Calculated properties

Task: estimate the r2SCAN+rVV10 with HSE06 band edges result for the RbBr(100)/Rb2PtCl6(110) interface, coincidence cell 3.
Answer: valence band lineup (RbBr measured from Rb2PtCl6) 1.28 eV and conduction band lineup (RbBr measured from Rb2PtCl6) 3.62 eV

Task: estimate the r2SCAN+rVV10 with HSE06 band edges result for the hexagonal MoS2(0001)/Bi2TeO5(100) interface.
Answer: valence band lineup (MoS2 measured from Bi2TeO5) 0.41 eV and conduction band lineup (MoS2 measured from Bi2TeO5) -1.23 eV